formula	functional	remark	result
Ia-3 Gd2O3(110) on P-4m2 Ga2AsP(112) [zincblende (110)]	r2SCAN+rVV10	-	work per unit area to separate the interface into two free surfaces 1.54 J/m^2; minimum atom–atom distance between film and substrate 1.89 Å; interfacial dipole shift -2.74 eV
P63/mmc Ti2AlC(0001) on Pa-3 MgSe2(100)	r2SCAN+rVV10	this method failed a lab check: work of separation	work per unit area to separate the interface into two free surfaces 3.59 J/m^2
Nb (110)/SrO-terminated cubic perovskite-type SrTiO3 (001) interface	r2SCAN+rVV10	this method failed a lab check: a work of adhesion's change between two substrates	reversible work per unit area to separate the interface into two free surfaces 1.25 J/m^2; metal–substrate work of adhesion Wa (not exceeding 2σ_metal) 1.25 J/m^2; contact angle θ 120 deg
Mo (110) grown on TaB2 (10-11)	r2SCAN+rVV10	-	work per unit area to separate the interface into two free surfaces 4.59 J/m^2; minimum atom–atom distance between film and substrate 2.33 Å; work function of Mo minus that of TaB2 0.347 eV
MoB2 (10-11) grown on GaSb (110)	r2SCAN+rVV10	this method failed a lab check: work of separation	work per unit area to separate the interface into two free surfaces 2.11 J/m^2
BaMoO4 (112) grown on MnTe (0001)	r2SCAN+rVV10	-	work per unit area to separate the interface into two free surfaces 0.36 J/m^2; minimum atom–atom distance between film and substrate 2.01 Å; interfacial dipole shift -1.04 eV
PtTe (0001) grown on Ti2AlC (0001)	r2SCAN+rVV10	-	work per unit area to separate the interface into two free surfaces 2.71 J/m^2; minimum atom–atom distance between film and substrate 2.62 Å; work function of PtTe minus that of Ti2AlC 0.00474 eV
CoPt (001) grown on cubic CdS (100)	r2SCAN+rVV10	this method failed a lab check: work of separation	work per unit area to separate the interface into two free surfaces 2.45 J/m^2
Pt (111)/ZrO2 (−111) (baddeleyite type) interface	r2SCAN+rVV10	this method failed a lab check: a work of adhesion's change between two substrates	reversible work per unit area to separate the interface into two free surfaces 1.25 J/m^2; metal–substrate work of adhesion Wa (not exceeding 2σ_metal) 1.25 J/m^2; contact angle θ 114 deg
ZrW2 (110) grown on Pd16S7 (110)	r2SCAN+rVV10	-	work per unit area to separate the interface into two free surfaces 4.95 J/m^2; minimum atom–atom distance between film and substrate 2.38 Å
MgB2 (10-11) grown on WN (10-10)	r2SCAN+rVV10	-	work per unit area to separate the interface into two free surfaces 2.23 J/m^2; minimum atom–atom distance between film and substrate 1.53 Å; work function of MgB2 minus that of WN -1.48 eV
KAuO2 (001) grown on RuAl2 (111)	r2SCAN+rVV10	-	work per unit area to separate the interface into two free surfaces 0.258 J/m^2; minimum atom–atom distance between film and substrate 3.34 Å; interfacial dipole shift -2.29 eV
MoSe2 (0001) grown on SnO2 (101)	r2SCAN+rVV10	-	work per unit area to separate the interface into two free surfaces 0.476 J/m^2; minimum atom–atom distance between film and substrate 2.96 Å; interfacial dipole shift -0.684 eV
F-43m AlSb(110) on Pnma YAlO3(001)	r2SCAN+rVV10	-	work per unit area to separate the interface into two free surfaces 1.17 J/m^2; minimum atom–atom distance between film and substrate 1.76 Å; interfacial dipole shift 0.947 eV
I4/mcm AgAuF4(110) on I-42d CuGaSe2(110)	r2SCAN+rVV10	-	work per unit area to separate the interface into two free surfaces 0.732 J/m^2; minimum atom–atom distance between film and substrate 1.96 Å; interfacial dipole shift 0.158 eV
Sc5Si3 (0001) grown on AlN (10-10)	r2SCAN+rVV10	this method failed a lab check: work of separation	work per unit area to separate the interface into two free surfaces 2.24 J/m^2
Ag (100) grown on tetragonal PbTiO3 (100)	r2SCAN+rVV10	this method failed a lab check: work of separation	work per unit area to separate the interface into two free surfaces 1.07 J/m^2
P4/mmm FeNi(100) on P63/mmc CrSb(10-10), fit 2	r2SCAN+rVV10	-	work per unit area to separate the interface into two free surfaces 2.62 J/m^2; minimum atom–atom distance between film and substrate 2.37 Å; work function of FeNi minus that of CrSb -0.560 eV
MgO (100) grown on NiO (100)	r2SCAN+rVV10	-	work per unit area to separate the interface into two free surfaces 2.64 J/m^2; minimum atom–atom distance between film and substrate 2.09 Å; interfacial dipole shift -1.01 eV
R-3m RbErO2(10-14) on Fm-3m PbSe(110)	r2SCAN+rVV10	-	work per unit area to separate the interface into two free surfaces 0.552 J/m^2; minimum atom–atom distance between film and substrate 2.38 Å; interfacial dipole shift -2.06 eV
P-6m2 ZrTe(10-11) on Pm-3m Cu3Au(110), fit 2	r2SCAN+rVV10	-	work per unit area to separate the interface into two free surfaces 2.57 J/m^2; minimum atom–atom distance between film and substrate 2.63 Å; work function of ZrTe minus that of Cu3Au -1.15 eV
SrF2 (111) grown on Bi2Se3O10 (100)	r2SCAN+rVV10	-	work per unit area to separate the interface into two free surfaces 0.462 J/m^2; minimum atom–atom distance between film and substrate 2.05 Å; interfacial dipole shift -0.860 eV
Sc2C (0001) grown on BaZrN2 (001)	r2SCAN+rVV10	this method failed a lab check: work of separation	work per unit area to separate the interface into two free surfaces 0.42 J/m^2
NbC (100) grown on NiAl (110)	r2SCAN+rVV10	-	work per unit area to separate the interface into two free surfaces 2.03 J/m^2; minimum atom–atom distance between film and substrate 2.09 Å; work function of NbC minus that of NiAl -1.26 eV